First-principles data

crystal	symmetry	theory	result
CaO₃Pt	R3̄, rhombohedral	r²SCAN	electron DOS effective mass 13 mₑ; effective conduction band density of states (300 K) 1.2e+21 cm^-3; energy separation between the two lowest conduction bands 0.09 eV; hole effective mass mp* 4.2 mₑ; hole density-of-states effective mass 12 mₑ; 300 K effective density of valence-band states NV 1.1e+21 cm^-3
Lu₂O₅Ti	Pnma, orthorhombic	r²SCAN	electron DOS effective mass 6.1 mₑ; effective conduction band density of states (300 K) 3.7e+20 cm^-3; energy separation between the two lowest conduction bands 0.00 eV; hole effective mass mp* 2.0 mₑ; hole density-of-states effective mass 3.0 mₑ; 300 K effective density of valence-band states NV 1.3e+20 cm^-3
CsK2SbF6	R3	r²SCAN	electron DOS effective mass 1.2 mₑ; effective conduction band density of states (300 K) 3.2e+19 cm^-3; energy separation between the two lowest conduction bands 0.81 eV; hole effective mass mp* 18 mₑ; hole density-of-states effective mass 25 mₑ; 300 K effective density of valence-band states NV 3.2e+21 cm^-3
BaPbSn	P3m1, trigonal	r²SCAN	electron DOS effective mass 0.76 mₑ; effective conduction band density of states (300 K) 1.7e+19 cm^-3; energy separation between the two lowest conduction bands 0.48 eV; hole effective mass mp* 0.10 mₑ; hole density-of-states effective mass 0.71 mₑ; 300 K effective density of valence-band states NV 1.5e+19 cm^-3
Na3LiZr3Se8	R-3m	r²SCAN	electron DOS effective mass 2.2 mₑ; effective conduction band density of states (300 K) 8.2e+19 cm^-3; energy separation between the two lowest conduction bands 0.00 eV; hole effective mass mp* 0.97 mₑ; hole density-of-states effective mass 2.3 mₑ; 300 K effective density of valence-band states NV 8.9e+19 cm^-3
KBeCl3	C2/m	r2SCAN+rVV10	electron DOS effective mass 0.43 mₑ; effective conduction band density of states (300 K) 7.2e+18 cm^-3; energy separation between the two lowest conduction bands 0.33 eV; hole effective mass mp* 4.4 mₑ; hole density-of-states effective mass 11 mₑ; 300 K effective density of valence-band states NV 9.4e+20 cm^-3
LaEuZr2O7	Imma	r²SCAN	electron DOS effective mass 12 mₑ; effective conduction band density of states (300 K) 1e+21 cm^-3; energy separation to the next conduction band of the same spin 0.00 eV; energy distance to the bottom of the conduction band of opposite spin 3.32 eV; hole effective mass mp* 4.9 mₑ; hole density-of-states effective mass 3.2 mₑ
C₁₆H₁₆BrNO₅	P2₁, monoclinic	r2SCAN+rVV10	electron DOS effective mass 8.5 mₑ; effective conduction band density of states (300 K) 6.2e+20 cm^-3; energy separation between the two lowest conduction bands 0.00 eV; hole effective mass mp* 4.1 mₑ; hole density-of-states effective mass 12 mₑ; 300 K effective density of valence-band states NV 1e+21 cm^-3